Calculated properties

1. PtIn$_{2}$ in Fm$\bar{3}$m, under +3% shear between [110] and [001]: HSE (remark: without LO-TO splitting) highest optical phonon frequency at Γ 142 cm^-1